[r2SCAN meta-GGA] PdMg2Sc3 (Cmmm): optical reflectivity R at 450 nm = 48 %, optical reflectivity R at 550 nm = 55 %, optical reflectivity R at 633 nm = 57 %, optical reflectivity R at 650 nm = 57 %
[HSE06 hybrid DFT] Pu2LiCsF8 (P2/m): computed energy gap = 3.59 eV
[r²SCAN+rVV10 with HSE06 band edges] bcc W(110) on a cubic CaO(100) substrate, lattice match 2 (remark: this method failed a lab check: a barrier's change between two metals on one substrate): φBn = 1.84 eV, φBp = 3.47 eV
[r²SCAN+rVV10] NH4V3O8 (P2_1/m): density = 3.08 g/cc [experiment: density 3.03 g/cm³ (powder)]
[r2SCAN meta-GGA] Al2Ta3 (P4_132): optical reflectivity R at 450 nm = 53 %, optical reflectivity R at 550 nm = 56 %, optical reflectivity R at 633 nm = 58 %, optical reflectivity R at 650 nm = 58 %
[r²SCAN+rVV10] ordered Cs0.5K0.5Cl (R-3m): principal EFG component Vzz at the Cs site = -6.00 ×10²¹ V/m², asymmetry parameter of the electric field gradient at Cs = 0.00, Cs quadrupolar coupling magnitude = 0.497 MHz, highest pure quadrupole resonance frequency of cesium = 0.107 MHz, principal EFG component Vzz at the K site = 0.73 ×10²¹ V/m², asymmetry parameter of the electric field gradient at K = 0.00
[r2SCAN meta-GGA] TiRuRh6 (P4/mmm): Ru quadrupolar coupling magnitude = 22.4 MHz, highest pure quadrupole resonance frequency of ruthenium = 6.72 MHz
[r²SCAN+rVV10 with HSE06 band edges] tetragonal HfO2(101)/orthorhombic Sr2PdO3(001) interface: VBO (film − the substrate) = -2.23 eV, CBO (film − the substrate) = 2.04 eV